Simulation summary

## La6Sb5Te (C2/m)
r2SCAN+rVV10 results
Fermi-level density of states: 0.23 per eV per atom

## AsTeTi (Immm, no. 71)
DFT (r2SCAN) results
Tc (μ* = 0.10): 0.00 K
Tc (μ* = 0.16): 0.00 K

## AsO₅ScSr (C2/c, no. 15), free carriers (electrons)
HSE06+SOC results
thermopower S with 1e+18 carriers/cm³ at 300 K: -399 uV/K
thermopower S with 1e+19 carriers/cm³ at 300 K: -209 uV/K
thermopower S with 1e+20 carriers/cm³ at 300 K: -68 uV/K

## Fm-3m Al(100) on P63/mmc NiAs(10-11), fit 3
r2SCAN+rVV10 results
interface separation energy: 2.60 J/m^2
shortest interfacial contact distance: 2.29 Å
contact potential Vc: -0.408 eV